{"formula": "BaZnSbF", "sg": "No. 129", "xc": "GW (G₀W₀@HSE06)", "QP weight at the VBM": 0.79, "Z factor at the conduction band edge": 0.80}
{"formula": "AgHg₂GaS₄", "sg": "No. 121", "xc": "GW (G₀W₀@r2SCAN)", "QP weight at the VBM": 0.73, "Z factor at the conduction band edge": 0.77}